DFT results

At the r2SCAN meta-GGA level, Au-197 Moessbauer spectrometry of AuInNb6 (Pm-3) shows a quadrupole splitting (QS) at the Au site of 0.00 mm/s.